Simulation summary

Task: estimate the hybrid DFT (HSE06) result for Nb2Tl5S4Br9 (space group Immm, no. 71).
Answer: ε∞ 5.01, n 2.24, Δn 0.159, below-bandgap Fresnel reflectance 0.146 and electronic polarizability αe 78.3 Å³ per formula unit

Q: What does r2SCAN+U+rVV10 shifted to the HSE06 gap give for ScFeO2Br2 (space group Pmm2, no. 25)?
A: The refractive index in the long-wavelength limit is 2.11, the ε∞ is 4.44, the index of refraction at 589 nm is 2.23, the birefringence Δn at long wavelengths is 0.229, the birefringence at 589 nm is 0.302 and the Vd is 9.9.

Q: What does DFT (r2SCAN) give for NiPt2Ge (space group Fmmm, no. 69)?
A: The per cent change in a-axis length for a unit-cell volume change of 1 per cent is 0.50, the axial strain εb (%) at a volume strain of 1% is 0.17 and the percent change in lattice parameter c per 1% change in volume is 0.33.

Task: estimate the DFT (r2SCAN) result for Fe3Al2Si (space group P63/mmc).
Answer: largest spin magnetic moment in an atom-centered sphere 2.17 μ_B

Q: What does r2SCAN+rVV10 give for UAg2Se3 (space group P21/m, no. 11)?
A: The largest spin magnetic moment in an atom-centered sphere is 2.02 μ_B.

Task: estimate the PET-OMat-S (machine-learned potential) result for cristobalite-type AlPO4 (space group I-4) (-2% biaxial strain in the (001) plane).
Answer: strain energy Es 1.625 meV per atom and avg. in-plane stress (+ = tension) -0.733 GPa

Task: estimate the hybrid DFT (HSE06) result for interstitial Ge diffusion in orthorhombic YF3 (space group Pnma, no. 62) (q = 0).
Answer: ΔEm ([0 1 0] direction) 0.46 eV

Task: estimate the DFT (r2SCAN) result for Cr2Mo3V2 (space group C2/m, no. 12).
Answer: Vzz(V) 0.56 ×10²¹ V/m², η of the EFG at V 0.09, V NQCC (absolute value) 0.706 MHz, highest V NQR frequency 0.151 MHz, Vzz(Cr) -1.45 ×10²¹ V/m² and η of the EFG at Cr 0.61

Task: estimate the DFT (r2SCAN) result for Co12Nd2P7 (space group P-6, no. 174).
Answer: number of electrons in occupied 5d states per Nd atom 2.7, DOS-weighted average of E − EF over occupied Nd 5d states -3.45 eV, number of electrons in occupied 3d states per Co atom 7.9, DOS-weighted average of E − EF over occupied Co 3d states -2.28 eV, number of electrons in occupied 3p states per P atom 3.7 and DOS-weighted average of E − EF over occupied P 3p states -5.27 eV

Task: estimate the DFT (r2SCAN) result for Ag5Au5In (space group P-1).
Answer: ⟨q_Bader⟩(Ag) 0.11 e, ⟨q_Bader⟩(Au) -0.25 e and ⟨q_Bader⟩(In) 0.66 e

Q: What does r2SCAN+rVV10 with HSE06 band edges give for an O substitutional on As (OAs) in K3BAs2 (space group C2/c, no. 15) (at the allowed chemical potentials that minimize its formation energy)?
A: The formation energy (EF = Eg/2) is 0.80 eV.

Q: What does r2SCAN shifted to the HSE06 gap give for Nb2Sr4O9 (space group P1, no. 1)?
A: The photon energy at which the direct absorption coefficient reaches 1 μm⁻¹ is 4.98 eV, the theoretical absorption edge offset above Eg is 0.38 eV, the photon energy at which the direct absorption coefficient reaches 10 μm⁻¹ is 5.50 eV, the optical absorption coefficient for vertical transitions at a wavelength of 589 nm is 0.00 per μm and the limiting efficiency of a 0.5-micrometre-thick solar cell based on the direct absorption spectrum is 0.0 %.